DFT results

- diamond (C), shear strain of +1.12% between the [001] and [110] directions: HISS lowest optical phonon at the zone centre (negative if imaginary) 1417 cm⁻¹